Simulation summary

PBEsol predicts that YGdO3 in P3m1 (remark: other calculations of this phase find no net moment) has a magnetic moment per formula unit of 7.0 μB.

r2SCAN gives TiMoNi14 in P4/mmm a total spin moment of 4.94 μB per formula unit.

vdW-DF2 predicts that MnFeCo3Ni3 in C2/m (remark: another spin order may be lower) has a total magnetic moment of 11.93 μB/formula unit.

r2SCAN predicts that TiMoSi2 in P4/mbm has a magnetic moment per formula unit of 0.00 μB.

LDA+U gives CdCo3O4 in R-3m a total spin moment of 0.00 μB/formula unit.

r2SCAN predicts that Hf6OsBi2 in P-62m has a net magnetic moment of 0.00 μB/formula unit.

HSE06 gives LiBiO3 in C2/m a net moment per formula unit of 0.00 μB.

r2SCAN gives In16O17 in Cm a total magnetic moment per formula unit of 0.00 μB.

r2SCAN predicts that Bi4O4Se3 in Amm2 has a magnetic moment of 0.00 μB/formula unit.

r2SCAN gives Cu2InBS4 in I-4 a net magnetic moment of 0.00 μB per formula unit.

r2SCAN+rVV10 predicts that Bi2(CO3)3 in R3m has a magnetic moment per formula unit of 0.00 μB.

HSE06 predicts that LiAcTeF2 in R3m has a total magnetic moment of 0.00 μB per formula unit.

r2SCAN gives CuAlS2 in P-4m2 a magnetic moment per formula unit of 0.00 μB.

r2SCAN+U+rVV10 gives Fe(CF3SO3)2·6H2O in P-1 a magnetic moment of 4.00 μB per formula unit.

r2SCAN+rVV10 predicts that Hg3SCl2 in P-1 has a net magnetic moment of 0.00 μB per formula unit.

r2SCAN gives Ag2CdGeTeS3 in Pmn2_1 a magnetic moment of 0.00 μB/formula unit.